First-principles data

RuCoCl6 [C2, no. 5] by r²SCAN+U (remark: the magnetic order is undecided) -> total spin moment per formula unit 1.00 μB
AgScV2Te4 [R3m] by DFT-r2SCAN -> total magnetic moment 0.00 μB/formula unit
CoReW2 [Cmcm, no. 63] by DFT-r2SCAN -> total magnetic moment 2.33 μB per formula unit
IrRu2V [Amm2, no. 38] by DFT-r2SCAN -> magnetic moment 0.29 μB/formula unit